First-principles data

| Crystal | Symmetry | Case | Theory | Remark | Formation energy with Fermi level in mid gap [eV] |
|---|---|---|---|---|---|
| Cs₂GeCl₆ | Fm3̄m, #225 | barium replacing cesium, in the growth limit that most favours this defect | r2SCAN+rVV10 with HSE06 band edges | further charges may be stable | -0.24 |
| LaLuO3 | Pnma | interstitial Lu, in the growth that favours it most | r2SCAN with HSE06 band edges | - | 2.35 |
| Sr₂TaN₃ | C2/c, #15 | interstitial nitrogen, in the growth limit that most favours this defect | r2SCAN with HSE06 band edges | further charges may be stable | 1.93 |
| SbPS₄ | P1̄, #2 | magnesium replacing antimony, 2i site at (0.14, 0.98, 0.34), under the growth conditions most favorable for the defect | r2SCAN+rVV10 with HSE06 band edges | further charges may be stable | 0.36 |
| Cu₆TaNbSe₈ | F4̄3m, #216 | tantalum antisite on the niobium site, in the growth limit that most favours this defect | r2SCAN with HSE06 band edges | - | -0.07 |
| SrCu₂GeS₄ | P3₂21, #154 | antimony replacing germanium, in the growth limit that most favours this defect | r2SCAN with HSE06 band edges | - | 1.55 |
| perovskite CaZrS₃ | Pnma, #62 | hydrogen interstitial, in the growth limit that most favours this defect | r2SCAN with HSE06 band edges | - | 0.71 |
| 3R-MoTe₂ | - | interstitial molybdenum, in the growth limit that most favours this defect | r2SCAN+rVV10 with HSE06 band edges | further charges may be stable | 3.48 |
| InGaN2 | Pmc21 | interstitial N, in equilibrium with the phases into which the crystal would decompose | r2SCAN with HSE06 band edges | - | 2.79 |
| orthorhombic GeS | Pnma, #62 | phosphorus replacing sulfur, in the growth limit that most favours this defect | r2SCAN+rVV10 with HSE06 band edges | - | 0.53 |
| Cd₃ZnTe₄ | P4̄3m, #215 | aluminum replacing zinc, in the growth limit that most favours this defect | r2SCAN+rVV10 with HSE06 band edges | - | -0.10 |
| BeSiAsP | I212121 | Si vacancy, in the growth that favours it most | r2SCAN with HSE06 band edges | further charges may be stable | 2.47 |